First-principles data

Ca3Cu2Pt7 in R-3m; r²SCAN; Pt 5d electron count per atom (filled states): 9.2; DOS-weighted average of E − EF over occupied Pt 5d states: -3.33 eV; Cu 3d electron count per atom (filled states): 9.8; DOS-weighted average of E − EF over occupied Cu 3d states: -2.67 eV
La2O18Te6W in P3c1; r2SCAN+rVV10; Te 5s electron count per atom (filled states): 1.4; centroid of the occupied Te 5s PDOS (E_VBM = 0): -8.14 eV; Te 5p electron count per atom (filled states): 1.9; centroid of the occupied Te 5p PDOS (E_VBM = 0): -4.42 eV; O 2p electron count per atom (filled states): 4.9; centroid of the occupied O 2p PDOS (E_VBM = 0): -2.75 eV
NiPtScZr in F-43m; r²SCAN; Pt 5d electron count per atom (filled states): 8.9; DOS-weighted average of E − EF over occupied Pt 5d states: -4.34 eV
HfPd12Al3 in P4/mmm; r²SCAN; Hf 5d electron count per atom (filled states): 2.7; DOS-weighted average of E − EF over occupied Hf 5d states: -3.12 eV; Pd 4d electron count per atom (filled states): 9.3; DOS-weighted average of E − EF over occupied Pd 4d states: -2.88 eV; Al 3p electron count per atom (filled states): 1.9; DOS-weighted average of E − EF over occupied Al 3p states: -3.88 eV
Ba3Mo2O9Zn in C2; r2SCAN+U; O 2p electron count per atom (filled states): 5.1; centroid of the occupied O 2p PDOS (E_VBM = 0): -3.62 eV
Cl9K2Ti3 in P-1; r2SCAN+U+rVV10; K 3p electron count per atom (filled states): 6.0; centroid of the occupied K 3p PDOS (E_VBM = 0): -13.07 eV; Ti 3d electron count per atom (filled states): 2.5; centroid of the occupied Ti 3d PDOS (E_VBM = 0): -2.12 eV; Cl 3p electron count per atom (filled states): 5.5; centroid of the occupied Cl 3p PDOS (E_VBM = 0): -3.58 eV
K2SnCl4 (potassium tetrachlorostannate(II)) in Cmmm; r2SCAN+rVV10; K 3p electron count per atom (filled states): 6.0; centroid of the occupied K 3p PDOS (E_VBM = 0): -12.52 eV; Sn 5s electron count per atom (filled states): 1.9; centroid of the occupied Sn 5s PDOS (E_VBM = 0): -4.50 eV; Sn 5p electron count per atom (filled states): 1.3; Cl 3p electron count per atom (filled states): 5.6
Rh2SnZr2 in P4/mbm; r²SCAN; Zr 4d electron count per atom (filled states): 2.9; DOS-weighted average of E − EF over occupied Zr 4d states: -2.63 eV; Rh 4d electron count per atom (filled states): 8.4; DOS-weighted average of E − EF over occupied Rh 4d states: -2.82 eV; Sn 5s electron count per atom (filled states): 1.4; DOS-weighted average of E − EF over occupied Sn 5s states: -7.94 eV
S3Sn2Tl2 in C2/c; r2SCAN+rVV10; Tl 6s electron count per atom (filled states): 1.8; centroid of the occupied Tl 6s PDOS (E_VBM = 0): -4.59 eV; Tl 6p electron count per atom (filled states): 1.1; Sn 5s electron count per atom (filled states): 1.7; centroid of the occupied Sn 5s PDOS (E_VBM = 0): -5.57 eV; Sn 5p electron count per atom (filled states): 1.8
AgPbTm in P-62m; r²SCAN; Pb 6p electron count per atom (filled states): 3.3; DOS-weighted average of E − EF over occupied Pb 6p states: -2.74 eV
La6NiPt2 in P2_1/c; r²SCAN; La 5d electron count per atom (filled states): 2.2; DOS-weighted average of E − EF over occupied La 5d states: -1.69 eV; La 4f electron count per atom (filled states): 0.1; DOS-weighted average of E − EF over occupied La 4f states: -1.88 eV; Ni 3d electron count per atom (filled states): 8.8; DOS-weighted average of E − EF over occupied Ni 3d states: -2.41 eV
Ca2Au3Zn6 in P-62m; r²SCAN; Au 5d electron count per atom (filled states): 9.8; DOS-weighted average of E − EF over occupied Au 5d states: -5.00 eV; Zn 3d electron count per atom (filled states): 10; DOS-weighted average of E − EF over occupied Zn 3d states: -7.56 eV
Co3Ni4Rh in C2/m; r²SCAN; Co 3d electron count per atom (filled states): 7.7; DOS-weighted average of E − EF over occupied Co 3d states: -2.90 eV; Ni 3d electron count per atom (filled states): 8.8; DOS-weighted average of E − EF over occupied Ni 3d states: -2.36 eV; Rh 4d electron count per atom (filled states): 8.3; DOS-weighted average of E − EF over occupied Rh 4d states: -3.38 eV
rhombohedral double perovskite Ba2BiO6Sb; r²SCAN; Ba 5p electron count per atom (filled states): 5.9; centroid of the occupied Ba 5p PDOS (E_VBM = 0): -11.68 eV; Bi 6s electron count per atom (filled states): 1.7; centroid of the occupied Bi 6s PDOS (E_VBM = 0): -8.14 eV; Bi 6p electron count per atom (filled states): 1.3; centroid of the occupied Bi 6p PDOS (E_VBM = 0): -4.70 eV
AuRh5Zr6 in Immm; r²SCAN; Zr 4d electron count per atom (filled states): 2.9; DOS-weighted average of E − EF over occupied Zr 4d states: -2.86 eV; Rh 4d electron count per atom (filled states): 8.3; DOS-weighted average of E − EF over occupied Rh 4d states: -3.20 eV; Au 5d electron count per atom (filled states): 9.5; DOS-weighted average of E − EF over occupied Au 5d states: -5.85 eV
AsCuNi14 in Amm2; r²SCAN; As 4p electron count per atom (filled states): 3.8; DOS-weighted average of E − EF over occupied As 4p states: -5.91 eV